According to DFT (PBEsol), ZrRuAl$_2$ (F$\bar{4}$3m, #216) has a unit cell volume of 250.9 Å³ and a number of formula units Z of 4.

At the DFT (r2SCAN) level, Cs$_2$CuFeCl$_6$ (Imm2, #44) shows a cell volume V of 531.4 Å³ and a number of atoms in the cell of 20.

At the r2SCAN+rVV10 level, Ba$_2$PbTiO$_6$ (Fm$\bar{3}$m, #225) shows a conventional cell volume of 559.6 Å³, a number of atoms in the cell of 40 and a volume per atom of 13.99 Å³.

According to r2SCAN+rVV10, KAgSe (P4/nmm, #129) has a conventional cell volume (Z = 2) of 152.2 Å³ and a volume per atom of 25.36 Å³.

According to DFT (r2SCAN), Cs2TlIn3F12 (R-3m) has a unit cell volume (hexagonal axes) of 1050 Å³ and a number of atoms in the cell of 54.

According to DFT (PBEsol), CaNiZn$_4$ (P$\bar{6}$m2, #187) has a unit-cell volume (Z = 1) of 95.31 Å³.

According to mBEEF, LaAgO (P4/nmm) has a cell volume of 129.2 Å³ and a number of atoms in the cell of 6.

According to r2SCAN+rVV10, LaYSc$_2$Te$_6$ (P2$_1$/c, #14) has a unit cell volume (80 atoms) of 2594 Å³.